DFT results

compound, symmetry, system, theory, result
Sn(SeO3)2, "P21/c, #14", "(001)-oriented surface, SeO-terminated, with O and O beneath, from the bulk band edges", r2SCAN meta-GGA, surface electron affinity 3.44 eV
VO2F, "Cc, #9", temp. 300 K, r2SCAN meta-GGA, frequency below which phonons contribute 50% of κ_L 104 cm^-1; frequency below which phonons contribute 90% of κ_L 426 cm^-1
Sr6Bi2AsP, "P21/c, #14", -, r2SCAN+rVV10, mean Bader basin volume V_Bader of Sr 23.5 Å³; mean Bader basin volume V_Bader of Bi 70.4 Å³; mean Bader basin volume V_Bader of As 48.5 Å³; mean Bader basin volume V_Bader of P 45.3 Å³
C2H8CdI2N4Te2, P21/c, -, r2SCAN+D3(BJ), hole effective mass (harmonic mean over directions) 2.225 mₑ